[r²SCAN+D3(BJ)] RuSrTeO6 (P312): conventional cell volume (Z = 1) = 126.1 Å³
[r2SCAN] Ti3SiC2 (P63/mmc): conventional cell volume (Z = 2) = 144.0 Å³, volume per atom = 12.00 Å³
[PBEsol] NaAgI6 (P-1): conventional cell volume = 327.6 Å³, number of atoms in the cell = 8
[r2SCAN] NaLaPb2O6 (P4/mmm): conventional cell volume = 149.2 Å³, number of formula units Z = 1
[r2SCAN] ordered Ga0.5Al0.5Sb (P3m1): conventional cell volume = 350.4 Å³, number of atoms in the cell = 12
[SevenNet-l3i5 (machine-learned potential)] CuMn7N2 (P4/mmm): conventional cell volume = 106.6 Å³, number of atoms in the cell = 10
[r2SCAN] CdSc2S4 thiospinel: conventional cell volume (Z = 8) = 1255 Å³, volume per atom = 22.41 Å³
[HSE06+D3] W7S30 (P1): conventional cell volume (37 atoms) = 802.5 Å³
[optB88-vdW] PtS6F2 (C2/m): conventional cell volume (18 atoms) = 355.6 Å³, volume per atom = 19.75 Å³
[HSEsol+SOC] Pb2Ag6Ca (P4/mmm): conventional cell volume (9 atoms) = 193.6 Å³
[PET-OMat-S (machine-learned potential)] rock-salt VC (Fm-3m): conventional cell volume (Z = 4) = 72.05 Å³
[r2SCAN] rock salt TiN (Fm-3m): conventional cell volume (8 atoms) = 75.84 Å³
[vdW-DF-cx] SrBaGe4Sb4 (P2/m): conventional cell volume = 293.9 Å³, number of atoms in the cell = 10
[r2SCAN] CoNi2Be3 (P4/mmm): conventional cell volume (6 atoms) = 51.54 Å³
[r2SCAN] Ir2TaTi (P4/mmm): conventional cell volume (Z = 1) = 61.68 Å³
[r2SCAN] ordered Ba0.75Sr0.25In (P4/mmm): conventional cell volume (8 atoms) = 303.1 Å³